Crystal  Symmetry  Method  Result
SnGePbSiO₈  No. 44  SevenNet-l3i5 (machine-learned potential)  volume of the conventional unit cell 266.0 Å³; number of formula units Z 2; volume per atom 11.08 Å³
c-BN  -  DFT (r2SCAN)  volume of the conventional unit cell (Z = 4) 47.04 Å³
Y₈AsP₄S₃  No. 166  DFT (r2SCAN)  volume of the conventional unit cell (hexagonal axes) 1080 Å³; number of atoms in the cell 48
Pt₂GeSi  No. 31  PW91  volume of the conventional unit cell 131.1 Å³; number of formula units Z 2
Co₄Y₃Ge₄  No. 71  DFT (r2SCAN)  volume of the conventional unit cell 376.0 Å³; number of formula units Z 2
Pb₂GeSe₃  No. 156  MACE-MPA-0 (machine-learned potential)  volume of the conventional unit cell (Z = 2) 330.0 Å³
Cu₄Zn₅  No. 139  DFT-PBEsol  volume of the conventional unit cell 224.4 Å³; number of formula units Z 2
Cd₅SSe₃Te  No. 107  r²SCAN+SOC  volume of the conventional unit cell 473.8 Å³; number of formula units Z 2
AlCdSbTe  No. 160  r²SCANh  volume of the conventional unit cell (hexagonal axes) 381.5 Å³; number of formula units Z 3
AuGeP2  I-42d  r²SCAN+SOC  volume of the conventional unit cell 329.9 Å³; number of formula units Z 4
Hg₄PbSeTe₄  No. 160  DFT (LDA)  volume of the conventional unit cell (hexagonal axes, 30 atoms) 1035 Å³
MoW₃  No. 10  PW91  volume of the conventional unit cell 64.49 Å³; number of formula units Z 1
ZnAu₂GeTe₂Se₂  No. 1  DFT (r2SCAN)  volume of the conventional unit cell (8 atoms) 220.3 Å³
GaIr₂Sc₃  No. 123  PET-OMAD-S (machine-learned potential)  volume of the conventional unit cell (6 atoms) 101.2 Å³; volume per atom 16.86 Å³
Ta₂Si₂CGe₃  No. 35  DFT-PBEsol  volume of the conventional unit cell 274.7 Å³; number of atoms in the cell 16
NbHf₃O₈  No. 25  DFT-PBEsol  volume of the conventional unit cell (12 atoms) 129.6 Å³; volume per atom 10.80 Å³
La₂UO₆  No. 164  DFT-PBEsol  volume of the conventional unit cell (9 atoms) 127.6 Å³
B₅N₃As₂  No. 44  DFT (r2SCAN)  volume of the conventional unit cell (Z = 2) 174.2 Å³; volume per atom 8.710 Å³
Pb₂Sn₃Si₃  No. 156  DFT (r2SCAN)  volume of the conventional unit cell (8 atoms) 244.0 Å³
ZnPbCs₂Br₆  No. 25  SevenNet-l3i5 (machine-learned potential)  volume of the conventional unit cell 390.6 Å³; number of formula units Z 1; volume per atom 39.06 Å³
NiPd₃Fe₂Mn₂  No. 22  DFT (r2SCAN)  volume of the conventional unit cell (32 atoms) 443.1 Å³
TiZrGe₂Si₂  No. 5  DFT-PBE  volume of the conventional unit cell (12 atoms) 197.3 Å³
Co₃BSn  No. 221  MACE-MPA-0 (machine-learned potential)  volume of the conventional unit cell (5 atoms) 57.73 Å³
NiCoTiSi₆  No. 44  SevenNet-l3i5 (machine-learned potential)  volume of the conventional unit cell (Z = 2) 252.7 Å³